DFT results

We ran PET-MAD-S 1.6 (machine-learned potential) on SrAgZn (space group P-62m) and found that its unit cell volume (Z = 3) is 221.3 Å³ and its volume per atom is 24.59 Å³.

We ran DFT-r2SCAN on OPb3Si (space group Pm-3m) and found that its unit cell volume is 120.7 Å³ and its number of atoms in the cell is 5.

When Al2Ni3Sc (space group P-3m1) is calculated with DFT-r2SCAN, the unit cell volume (6 atoms) is 77.76 Å³.

When WTe2 (tungsten ditelluride) (space group P31m) is calculated with r2SCAN+rVV10, the volume of the unit cell is 236.9 Å³ and the number of atoms in the cell is 9.